- Tl3NbSe3S (space group R3m): r²SCAN+rVV10 shifted to the HSE06 gap refractive index in the long-wavelength limit 2.80, clamped-ion dielectric permittivity ε(∞) 7.86, index of refraction n for 589 nm light 3.15, long-wavelength birefringence 0.009, 589 nm birefringence 0.010, direct absorption onset at α = 1 μm⁻¹ 2.53 eV